{"compound": "NiTiO2F2", "space_group": "I4_1md", "method": "r2SCAN+U", "E_form [eV per atom]": -2.80}
{"compound": "KSn2Br5", "space_group": "I4/mcm", "method": "r2SCAN+rVV10, averaged at 300 K", "direction-averaged hole mass [m0]": 1.82}
{"compound": "tetragonal chromium monoboride", "space_group": "I4_1/amd", "system": "no spin", "method": "r2SCAN meta-GGA", "mass density [g cm⁻³]": 6.36, "cohesive energy per atom [eV per atom]": 5.26, "DOS at E_F [per eV per atom]": 0.48, "measured": "CrB (tetragonal, I41/amd): density = 6200 kg/m³"}
{"compound": "rocksalt tantalum(IV) carbide", "system": "at 5 GPa", "method": "DFT (PBEsol)", "electronic density of states near the Fermi level (within about 0.2 eV) [states/eV per atom]": 0.306, "average band velocity magnitude at E_F [10⁵ m/s]": 9.762, "G_Hill [GPa]": 239.6, "aggregate Young's modulus Y (VRH) [GPa]": 590.5, "elastic stiffness constant C11 [GPa]": 828.7, "elastic stiffness constant C12 [GPa]": 137.2, "measured": "TaC (B1, Fm-3m) at ambient pressure: C11 = 550 GPa (single crystal, neutron data), C12 = 150 GPa (single crystal, neutron data); TaC (Fm-3m) at ambient pressure: shear modulus = 221 GPa, Young's modulus = 540 GPa"}